Computed values

Task: estimate the r2SCAN meta-GGA result for Co$_2$FeGa [Fm$\bar{3}$m].
Answer: volume of the conventional unit cell (Z = 4) 182.4 Å³

Task: estimate the DFT (PBEsol) result for Au$_4$Nb [R$\bar{3}$m].
Answer: volume of the unit cell (hexagonal axes, Z = 3) 256.3 Å³

Q: What does r2SCAN meta-GGA give for Ag$_3$S$_4$Sb [Pmn2$_1$]?
A: The cell volume (Z = 2) is 387.7 Å³.

Task: estimate the PET-OMat-S (machine-learned potential) result for Al$_3$GaN$_4$ [P$\bar{4}$m2].
Answer: conventional cell volume 87.39 Å³ and number of formula units Z 1

Task: estimate the DFT (PBE) result for BaLa3O4N [Cmc21].
Answer: unit cell volume (36 atoms) 675.0 Å³ and volume per atom 18.75 Å³

Q: What does r2SCAN meta-GGA give for LaCu4Ge2 [Cmmm]?
A: The volume of the unit cell (14 atoms) is 228.3 Å³.

Q: What does r2SCAN meta-GGA give for CaAl4As4Se [R3m]?
A: The unit cell volume (hexagonal axes) is 743.2 Å³, the number of formula units Z is 3 and the volume per atom is 24.77 Å³.

Task: estimate the mBEEF result for In$_2$NP [P$\bar{4}$m2].
Answer: cell volume 81.14 Å³, number of atoms in the cell 4 and volume per atom 20.29 Å³

Q: What does r²SCAN+rVV10 give for S$_3$SbSc [P2$_1$/m]?
A: The unit cell volume is 232.5 Å³, the number of formula units Z is 2 and the volume per atom is 23.25 Å³.

Task: estimate the r2SCAN meta-GGA result for Al$_2$GaInSb$_4$ [I$\bar{4}$].
Answer: volume of the unit cell (16 atoms) 489.8 Å³

Task: estimate the r2SCAN meta-GGA result for AlLi$_2$O$_4$Rh [P2/m].
Answer: unit-cell volume 69.86 Å³ and number of formula units Z 1

Q: What does HSE06 hybrid DFT give for Ca$_2$Pt$_2$Sn [Immm]?
A: The unit cell volume (10 atoms) is 227.5 Å³.